## CrRuP in Pnma, no. 62, start: r²SCAN
spin-polarised G0W0 from r2SCAN (with r2SCAN+U's spin-orbit coupling added) results
CBM spin splitting (G0W0+SOC, r²SCAN starting point): 0.00 eV
spin-orbit-corrected offset of the lowest empty d level above EC in single-shot GW starting from r2SCAN: 0.00 eV

## calcium pyrovanadate in P-1, no. 2, holes
HSE06 + spin-orbit coupling results
remark: The holes are so heavy that they may hop rather than move in bands, which the calculation assumes
Seebeck coefficient S at T = 300 K and doping concentration 1e+18 cm⁻³: 697 μV/K
Seebeck coefficient S at T = 300 K and doping concentration 1e+19 cm⁻³: 499 μV/K
Seebeck coefficient S at T = 300 K and doping concentration 1e+20 cm⁻³: 303 μV/K
Seebeck coefficient S at T = 300 K and doping concentration 1e+21 cm⁻³: 125 μV/K

## interface of β-Al0.75Ga1.25O3 with β-Al1.25Ga0.75O3 on β-Al1.5Ga0.5O3(−201)
a dielectric-dependent hybrid + spin-orbit coupling results
CBO (β-Al1.25Ga0.75O3 − β-Al0.75Ga1.25O3): 0.491 eV
theoretical energy gap of β-Al0.75Ga1.25O3: 6.10 eV
theoretical energy gap of β-Al1.25Ga0.75O3: 6.75 eV

## amorphous Ta54Si30Al8La8 oxide
r2SCAN+rVV10 results
remark: a learned potential made the glass
mass per unit volume: 5.498 g/cm3
E-modulus: 79.052 GPa
mean coordination of the cations: 5.095
average bond length: 1.927 Å
energy of formation from the elements: -3.076 eV/atom

## interface of gallium nitride with In0.1875Al0.4375Ga0.375N on GaN(0001)
HSE06 + spin-orbit coupling results
remark: this method failed a lab check: barrier for holes
VBO (GaN − In0.1875Al0.4375Ga0.375N): 0.076 eV

## film of P63/m silicon nitride (11-20) on R-3m AgScO2(0001)
r2SCAN+rVV10 results
separation work: 1.60 J/m²
minimum atom–atom distance between film and substrate: 2.06 Å
interface dipole (ID): 3.56 eV

## Pa2O2Se in P-3m1, no. 164
r2SCAN results
absorption cross section per unit volume of a small sphere in water from 400 to 700 nm: 32 μm²/μm³
absorption cross section per unit volume of a small sphere in water from 700 to 1350 nm: 8.2 μm²/μm³

## Ga2AlInAs3Sb in Cm, +1% biaxial strain in the (100) plane
evGW0@r2SCAN results
theoretical Eg (direct): 0.924 eV

## CsCuThTe3 in Cmcm
r2SCAN+rVV10 results
magnetization M: 0.00 μ_B/atom

## CuHg2BS4 in I-4, no. 82
r2SCAN results
E above hull: 34 meV atom⁻¹
cohesive energy: 3.16 eV/atom
crystal density: 6.52 g/cm3
spin-orbit-corrected formation energy per atom: -0.316 eV/atom

## calcium metavanadate in C2/m, no. 12, hydrogen interstitial (H_i)
r2SCAN with HSE06 band edges results
transition level ε(0/+) measured from the VBM: 2.97 eV
transition level ε(0/+) measured down from the CBM: 1.54 eV

## interface of Al0.4375Ga0.5625N with Al0.6875Ga0.3125N on Al0.6875Ga0.3125N(0001)
HSE06 + spin-orbit coupling results
CBO (Al0.6875Ga0.3125N − Al0.4375Ga0.5625N): 0.337 eV
theoretical energy gap of Al0.4375Ga0.5625N: 4.223 eV
theoretical energy gap of Al0.6875Ga0.3125N: 4.749 eV

## Mg2B24C in P-4n2, no. 118, hydrogen interstitial (H_i), Δμ at the growth limit of lowest defect ΔHf
r2SCAN with HSE06 band edges results
ΔHf (EF = E_VBM + Eg/2): 2.38 eV

## TiAgIn in Cmcm, no. 63
r2SCAN results
occupation n_5p per In atom: 2.6
occupied In 5p band center relative to the Fermi level: -3.10 eV

## Ti4SiN2S in P-6m2, no. 187
r2SCAN results
reflectivity for light of wavelength 450 nm: 48 %
reflectivity for light of wavelength 550 nm: 59 %
reflectivity for light of wavelength 633 nm: 60 %
reflectivity for light of wavelength 650 nm: 60 %

## HfVCo4 in F-43m
r2SCAN results
DOS at EF with SOC: 0.86 per eV per atom
SOC-corrected cohesive energy: 5.00 eV/atom

## Bi3(TeO6)(BO3) in P63, holes
HSE06 + spin-orbit coupling results
maximum PF/τ at 300 K: 9.8 ×10¹⁰ W/(m K² s)
maximum PF/τ at 600 K: 18 ×10¹⁰ W/(m K² s)
maximum PF/τ at 900 K: 22 ×10¹⁰ W/(m K² s)

## LaZrBi in P4/nmm, no. 129
HSEsol results
remark: without LO-TO splitting
ω_max(Γ): 212 cm⁻¹

## Tl3La2ScS6 in C2/m, no. 12
r2SCAN+rVV10 results
absolute value of eQV_zz/h at the scandium nucleus: 4.69 MHz
highest ν_NQR(Sc): 1.00 MHz

## NaCaMn2(HPO4)2(PO4) in C2/c, no. 15, calculated at 300 K
r2SCAN+U results
third-order force as a percentage of the second-order force for classical thermal displacements: 14
percent of heat-carrying phonon scattering due to four-phonon processes: 15
coherences' conductivity κC as a percentage of total lattice thermal conductivity: 25

## F-43m AlSb(100) on P4/nmm LaSF(001)
r2SCAN+rVV10 results
separation work: 0.48 J/m²
minimum atom–atom distance between film and substrate: 2.35 Å
interface dipole (ID): 0.44 eV

## SrSnS2 in Pmn21
DD-RSH-CAM results
theoretical widest gap in the density of states around EF: 1.241 eV
theoretical E_LUMO − E_HOMO: 1.241 eV

## C7H6ClNO2 in P-1, no. 2, at 6 GPa
DD-r2SCANH results
theoretical Eg (direct): 5.515 eV

## Y3Ru2Ir in P4/mmm, no. 123
r2SCAN results
lightness (L*): 72
redness (a*): 2
colour coordinate b*: 8
CIE 1976 a,b chroma: 9